Pd5SnSe2 (I4/mmm), (001) surface
functional: r2SCAN+rVV10
surface energy γ: 0.3 J/m²

anti-Ruddlesden–Popper Ba4As2O, (110) surface
functional: r2SCAN+rVV10
surface energy γ: 0.6 J/m²

BaCuSeF (P4/nmm), (102) surface
functional: r2SCAN
surface energy γ: 0.4 J/m²

Ca2TiVN4 (P21/m), (001) surface
functional: r2SCAN
surface energy γ: 1.0 J/m²

ZnAlSbTe (P3m1), (11-22) surface
functional: r2SCAN+rVV10
surface energy γ: 0.7 J/m²

Mg2Co5B4 (Fmmm), (010) surface
functional: r2SCAN
surface energy γ: 2.0 J/m²

MgCdZn2Te4 (I-42m), (103) surface
functional: r2SCAN+rVV10
surface energy γ: 0.5 J/m²

BaSr2BiI3 (P3121), (20-21) surface
functional: r2SCAN
surface energy γ: 0.4 J/m²

Ru2InGa4Al (Pnnm), (010) surface
functional: r2SCAN
surface energy γ: 1.4 J/m²

Hf5CuSn3 (P63/mcm), (10-10) surface
functional: PBEsol
surface energy γ: 1.6 J/m²

Li2SrBr4 (Pnma), (001) surface
functional: r2SCAN+rVV10
surface energy γ: 0.3 J/m²

Ta3Nb2B6 (Cmmm), (081) surface
functional: r2SCAN
surface energy γ: 3.2 J/m²

Nb5Ga3 (I4/mcm), (411) surface
functional: r2SCAN
surface energy γ: 2.3 J/m²

Lu2Mg3Pb3 (P63/mcm), (30-34) surface
functional: r2SCAN
surface energy γ: 0.8 J/m²

NaMnF4 (P21/c), (10-1) surface, ending in F over F and NaMn
functional: r2SCAN+U
surface energy γ: 0.5 J/m²

Nb3Te2 (I4/mmm), (001) surface
functional: r2SCAN+rVV10
surface energy γ: 0.2 J/m²

Sc6Ga2CO (P4/mmm), (101) surface, outermost layer half a layer of Sc2O, subsurface ScGa
functional: r2SCAN
surface energy γ: 1.7 J/m²

lanthanum tantalum oxynitride (Fmmm), (110) surface, outermost layer ON, subsurface La2Ta2N2
functional: r2SCAN
surface energy γ: 1.3 J/m²

inverse spinel NiFe2O4 (Imma), (211) surface
functional: r2SCAN+U
remark: may be polar
surface energy γ: 1.6 J/m²

NaBH3 (P-1), (010) surface, 12.7 Å slab
functional: LDA
remark: doubtful: it includes the strain energy of another functional's geometry
surface energy γ: 0.4 J/m²

Ti3W4C5 (R-3m), (01-15) surface
functional: r2SCAN
surface energy γ: 2.7 J/m²

TiVAl2 (I4/mmm), (111) surface
functional: r2SCAN
surface energy γ: 2.0 J/m²

KLiZnO2 (C2/m), (001) surface
functional: r2SCAN+rVV10
surface energy γ: 0.6 J/m²

YZnSn (P63/mmc), (10-13) surface
functional: r2SCAN
surface energy γ: 1.2 J/m²

BaSr2Zn (P4/mmm), (110) surface, 8.4 Å film
functional: r2SCAN+SOC
remark: doubtful: it includes the strain energy of another functional's geometry
surface energy γ: 0.4 J/m²

Cu2ZnGeTe3S (Cm), (100) surface
functional: r2SCAN+rVV10
surface energy γ: 0.5 J/m²

Y2CuGa2 (C2/m), (100) surface, outermost layer Cu, subsurface Y
functional: r2SCAN
surface energy γ: 1.5 J/m²

Sr2Mg6Sn3 (P-62m), (10-10) surface, 22.4 Å slab
functional: PBEsol
surface energy γ: 0.6 J/m²

V3Re4Al (I4/mmm), (110) surface
functional: r2SCAN
surface energy γ: 3.5 J/m²

(CO2)(TeF6)2 (C2/m), (110) surface
functional: r2SCAN+rVV10
surface energy γ: 0.1 J/m²

CaCuRhO4 (Imma), (101) surface, ending in half a plane of Cu over Ca
functional: r2SCAN
surface energy γ: 1.0 J/m²

CaAs (P-62m), (10-10) surface, 4.5 Å slab
functional: r2SCAN
surface energy γ: 0.9 J/m²